DFT results

| Compound | Space group | Theory | Density of states at the Fermi level [per eV per atom] |
|---|---|---|---|
| MnCuGaAl | Pmmm, No. 47 | r2SCAN | 0.34 |
| Ti3Al5 | I4/mmm, No. 139 | r2SCAN | 0.53 |
| ZrPtAuZn | F-43m, No. 216 | r2SCAN | 0.50 |
| LaMg7 | P-6m2, No. 187 | r2SCAN | 0.67 |
| Ti5Pt6Al | Cmmm, No. 65 | r2SCAN | 0.56 |
| Cu3SbTe4 | Pmn2_1, No. 31 | r²SCAN+rVV10 | 0.39 |
| Sc2ZnGa3 | P3m1, No. 156 | r2SCAN | 0.43 |
| Ba2Pt3Zn | Pmm2 | r2SCAN | 0.40 |
| YbTa2B6 | P6/mmm, No. 191 | r2SCAN | 0.28 |
| TiMoGe4 | C2/m, No. 12 | r2SCAN | 0.33 |
| Ca6AgIn3 | P21/m | r2SCAN | 0.35 |
| beta-MoGe2 | I4/mmm | r2SCAN | 0.12 |